Calculations on Mo5 Sn1 Ta6 (Immm) with DFT-r2SCAN yield an average QTAIM charge of Ta of 0.59 e, an average QTAIM charge of Mo of -0.56 e and an average QTAIM charge of Sn of -0.71 e.
Calculations on electron carriers in lanthanum diselenide (P4/nmm) with r2SCAN with spin–orbit coupling (remark: The undoped crystal's own electrons and holes change the coefficient by 10 μV/K or more up to 10²¹ per cm³ at 300 K, up to 10²¹ at 600 K and up to 10²¹ at 900 K, and the second set's often at heavier doping and lower temperature too. Those values, of which some even have their sign reversed, hang on the overlap, and on giving electrons and holes the same relaxation time. r2SCAN can close a real gap) yield a S at carrier concentration 1e+20 cm⁻³ and T = 900 K of 3 μV/K and a S at carrier concentration 1e+21 cm⁻³ and T = 900 K of 5 μV/K.
Calculations on Ba2 Sb2 Te1 (I4/mmm) with r2SCAN+rVV10 yield an interband ε2 at 3 eV of 5.7 and an interband ε2 at 5 eV of 9.5.
Calculations on Mo1 Pt6 Ta1 (Pmm2) with DFT-r2SCAN yield an incompressibility of 287 GPa.
Calculations on Co1 Sc2 (I4/mmm) with DFT-r2SCAN yield an interband ε2 at 3 eV of 12 and an interband ε2 at 5 eV of 7.7.
Calculations on Fe3CoP4 (Pm) with DFT-r2SCAN yield a cobalt site moment of -0.16 Bohr magnetons.
Calculations on B8 Cu1 Ho2 O16 (Pbam) with r2SCAN+U (remark: 4f levels left out) yield an E_above_hull of 22 meV atom⁻¹, a ρ_calc of 4.65 g/cm^3 and a μ_net without 4f moments of 1 μB per formula unit.
With the RPA on the bulk modulus (on r2SCAN's orbitals), we obtain for Ba2ZnMoO6 (Fm-3m) a bulk modulus in the random-phase approximation of 143 GPa.
With r2SCAN with HSE06 band edges, we obtain for a native silver interstitial in 2H-silver cobaltite (Δμ at the growth limit of lowest defect ΔHf) an energy of formation for net charge +1 with the electron chemical potential at the VBM of 3.55 eV.
Calculations on Br2 Pr1 (R3m) with r2SCAN+rVV10 yield an electron effective mass in the ab plane of 1.2 m_e and an electron effective mass along [001] of 9.9 m_e.
With DFT-r2SCAN, we obtain for barium diazenide (C2/c) an incompressibility of 56 GPa.
With r2SCAN+rVV10, we obtain for Hf2 Mn1 Na2 Se6 (C2/m) an average QTAIM charge of Na of 0.86 e, an average QTAIM charge of Mn of 1.20 e, an average QTAIM charge of Hf of 2.13 e and an average QTAIM charge of Se of -1.20 e.